DFT results

We ran r²SCAN on P in place of Si at the interface of TiC(111) on 4H-SiC(0001) (3.05×10¹⁴ per cm²) (remark: the cell has a built-in field; a lone dopant may differ; an idealized interface; this method failed its lab check on Si and Ge) and found that its n-type SBH is 0.72 eV and its p-type SBH is 1.88 eV.
We ran r²SCAN on rhombohedral K₄Tl₃ScO₈ (space group R3̄m, rhombohedral) and found that its average QTAIM charge of K is 0.82 e, its average QTAIM charge of Tl is 1.50 e, its average QTAIM charge of Sc is 2.11 e and its average QTAIM charge of O is -1.24 e.
We ran r²SCAN with HSE06 band edges on a Liᵢ center in cristobalite-type boron orthophosphate (in the growth limit that most favours this defect) (remark: further charges may be stable) and found that its E_form (E_F at midgap) is 0.82 eV.
We ran r²SCAN+rVV10 on a cubic Pt (100)/cubic Cu₃TaS₄ (100) stack and found that its closest atomic contact across the interface is 2.27 Å.
When TiPtAl5 (space group P4/mmm) is calculated with r²SCAN, the atomic volume is 16 Å3/atom.
We ran HSE on rhombohedral HgIn₄P₄S (space group R3m, rhombohedral) and found that its calculated direct gap E_g^dir is 1.13 eV.
We ran r²SCAN+rVV10 on a cubic PrMg₂ (100)/orthorhombic BaCu₄S₃ (021) stack and found that its closest atomic contact across the interface is 2.44 Å and its interface dipole is -0.95 eV.
When tetragonal copper dichloride (CuCl₂) (space group I4̄2d, tetragonal) is calculated with r²SCAN+U, the maximum altermagnetic spin splitting is 0.09 eV, the mean altermagnetic band splitting is 0.014 eV and the energy by which the lowest altermagnetic ordering is favored over its best non-AM competitor is 5.9 meV per magnetic atom.
We ran r²SCAN on monoclinic YAu₂(SO₄)₄ (space group C2/m, monoclinic) (T/K = 600) and found that its cubic anharmonic force as a percentage of the harmonic force at classical thermal displacements is 18, its 4ph percentage of the scattering rate of heat-carrying modes is 24 and its percentage contribution of tunneling to thermal conductivity is 37.
We ran GW (G0W0@r²SCAN) on rhombohedral barium nickel vanadate (BaNi₂V₂O₈) (space group R3̄, rhombohedral) and found that its calculated VBM–CBM gap is 3.7 eV.
We ran HSE06 with spin–orbit coupling on orthorhombic Ga₅As₃S₃ (space group Pmm2, orthorhombic) and found that its Seebeck coefficient S (undoped, DOS scattering, 900 K) is -661 uV/K.
We ran r²SCAN on tetragonal Co₂NiAl (space group I4̄m2, tetragonal) and found that its ε_2^inter(0.5 eV) is 21, its ε_2^inter(0.75 eV) is 16, its ε_2^inter(1 eV) is 9.5, its ε_2^inter(1.25 eV) is 12, its ε_2^inter(1.5 eV) is 16 and its ε_2^inter(2 eV) is 16.
When the rhombohedral KInO₂ (101̄4) surface (space group R3̄m, rhombohedral) is calculated with r²SCAN, the surface ionization potential (IP) is 4.5 eV.
When triclinic C₂₀H₁₇NO (space group P1̄, triclinic) is calculated with r²SCAN+rVV10, the hull distance is 167 meV atom⁻¹, the crystal binding energy relative to isolated atoms is 5.22 eV per atom and the ρ is 1.34 g cm⁻³.
We ran r²SCAN with spin–orbit coupling on monoclinic Ge₂Se₃S (space group Cm, monoclinic) and found that its intrinsic σ/τ along the most conductive axis at 900 K is 0.0018 ×10¹⁸ per Ω m s, its σ/τ (no doping, second principal direction, T = 900 K) is 0.0015 ×10¹⁸ per Ω m s and its smallest eigenvalue of the σ/τ tensor at zero doping and 900 K is 0.0015 ×10¹⁸ per Ω m s.
When an orthorhombic Y₄C₅ (010)/cubic BaO (100) stack, fit 2 is calculated with r²SCAN+rVV10 (remark: this method failed a lab check: work of separation), the ideal work of separation is 1.03 J/m^2.
We ran r²SCAN on tetragonal Y₄Ir₃Au (space group P4/mmm, tetragonal) and found that its d(log moment)/d(log volume) is 3.38 and its K is 122 GPa.
When the (10-1) surface of Sr5CaO6 (space group C2/m) is calculated with r²SCAN, the surface formation energy is 0.6 J/m^2.
When rhombohedral Ag₃TeSe (space group R32, rhombohedral) is calculated with r²SCAN, the elastic stiffness C11 is 64.4 GPa, the elastic stiffness C12 is 38.6 GPa, the elastic stiffness C13 is 44.6 GPa, the elastic stiffness C33 is 92.0 GPa, the elastic stiffness C44 is 18.0 GPa and the elastic stiffness C14 is 0.5 GPa.
We ran r²SCAN on BaMgAuGa2 (space group Imm2) and found that its position of the reflectivity dip is 700 nm and its reflectivity at the dip wavelength is 51 %.
We ran r²SCAN+rVV10 on monoclinic C₁₄H₁₂CuN₄O₄ (space group C2/c, monoclinic) and found that its hull distance is 207 meV atom⁻¹, its crystal binding energy relative to isolated atoms is 5.13 eV per atom and its ρ is 1.77 g cm⁻³.
We ran r²SCAN on hexagonal KSrBe₂(BO₃)₂F (space group P6₃/m, hexagonal) and found that its average QTAIM charge of K is 0.87 e, its average QTAIM charge of Sr is 1.68 e, its average QTAIM charge of Be is 1.77 e, its average QTAIM charge of B is 2.41 e, its average QTAIM charge of O is -1.67 e and its average QTAIM charge of F is -0.92 e.
When CrSi2-type niobium digermanide is calculated with r²SCAN, the incompressibility is 155 GPa.
We ran r²SCAN on tetragonal Fe₆IrGe (space group P4/mmm, tetragonal) and found that its unsigned on-site spin magnetic moment (Fe, w/ SOC) is 2.84 Bohr magnetons, its unsigned on-site spin magnetic moment (Ir, w/ SOC) is 0.92 Bohr magnetons and its total m_s (with SOC) is 17.31 μB per formula unit.